NaLi2PSe4 (space group I-42m) by hybrid DFT (HSE06) → calculated energy gap 2.38 eV
Ni9PdSb2 (space group P4/mmm) by r2SCAN + SOC → spin magnetization 0.17 T
Ca3Au4Sb2 (space group C2/m) by DFT (r2SCAN) → unscreened free-carrier plasma energy ħω_p 3.46 eV, lowest bare plasma energy over all polarisations 0.85 eV, energy of the lowest plasmon mode 11.42 eV, opaque-surface solar absorptance α_sol 49 %, visible transmittance T_vis at a film thickness of 10 nm 20 %, bandwidth of hyperbolic dispersion 0.59 eV
CsP7 (space group Pbcm), (110) surface, ending in P over 3 P (out of 7 P), half a plane of P, 2 P, 2 P, half a plane of P, 4 P (out of 7 P) and 2 Cs by r2SCAN+rVV10 → P surface-atom displacement along the outward normal, referenced to the slab center -0.27 Å